Computed values

Sr6GaRu2O12 (space group C2/m), at 600 K | r2SCAN | cubic forces at classical thermal displacements percent of harmonic: 23 | four phonon percent of heat carrying phonons scattering: 19
MgInAlS4 (space group I-4), at 300 K | r2SCAN | cubic forces at classical thermal displacements percent of harmonic: 19 | four phonon percent of heat carrying phonons scattering: 8 | tunnelling percent of conductivity: 1
CaMnSn (space group P4/nmm), at 600 K | r2SCAN | cubic forces at classical thermal displacements percent of harmonic: 27 | four phonon percent of heat carrying phonons scattering: 12 | tunnelling percent of conductivity: 5
CaFeF4 (space group C2/c), at 300 K | r2SCAN+U | cubic forces at classical thermal displacements percent of harmonic: 22 | four phonon percent of heat carrying phonons scattering: 10 | tunnelling percent of conductivity: 20
T′-Nd2CuO4 (space group I4/mmm), at 600 K | r2SCAN | cubic forces at classical thermal displacements percent of harmonic: 23 | four phonon percent of heat carrying phonons scattering: 15 | tunnelling percent of conductivity: 12
Ba3P14 (space group P21/c), at 600 K | r2SCAN | cubic forces at classical thermal displacements percent of harmonic: 24 | four phonon percent of heat carrying phonons scattering: 15 | tunnelling percent of conductivity: 42
CrPSe4 (space group C2/m), at 600 K | r2SCAN+rVV10 | cubic forces at classical thermal displacements percent of harmonic: 24 | four phonon percent of heat carrying phonons scattering: 12 | tunnelling percent of conductivity: 5
YVOSe2 (space group C2/m), at 300 K | r2SCAN | cubic forces at classical thermal displacements percent of harmonic: 17 | four phonon percent of heat carrying phonons scattering: 8 | tunnelling percent of conductivity: 6
Fe5SiB2 (space group I4/mcm), at 600 K | r2SCAN | cubic forces at classical thermal displacements percent of harmonic: 19 | four phonon percent of heat carrying phonons scattering: 9 | tunnelling percent of conductivity: 5
Ba3LaBiS6 (space group R-3c), at 600 K | r2SCAN+rVV10 | cubic forces at classical thermal displacements percent of harmonic: 25 | four phonon percent of heat carrying phonons scattering: 9 | tunnelling percent of conductivity: 34
LaCu2O4 (space group C2/c), at 300 K | r2SCAN | cubic forces at classical thermal displacements percent of harmonic: 17 | four phonon percent of heat carrying phonons scattering: 3 | tunnelling percent of conductivity: 2
Ga2Te5 (space group Cmc21), at 300 K | r2SCAN+rVV10 | cubic forces at classical thermal displacements percent of harmonic: 19 | four phonon percent of heat carrying phonons scattering: 11 | tunnelling percent of conductivity: 3
CaNiPd3O8 (space group R-3m), at 300 K | r2SCAN+U | cubic forces at classical thermal displacements percent of harmonic: 14 | four phonon percent of heat carrying phonons scattering: 4 | tunnelling percent of conductivity: 2
Ba3NiRu2O9 (space group P63/mmc), at 300 K | r2SCAN+U | cubic forces at classical thermal displacements percent of harmonic: 17 | four phonon percent of heat carrying phonons scattering: 7 | tunnelling percent of conductivity: 9
MgUB2O7 (space group Pbcm), at 600 K | r2SCAN | cubic forces at classical thermal displacements percent of harmonic: 20
Gd3ScO6 (space group Cmc21), at 600 K | r2SCAN | cubic forces at classical thermal displacements percent of harmonic: 21 | four phonon percent of heat carrying phonons scattering: 13 | tunnelling percent of conductivity: 27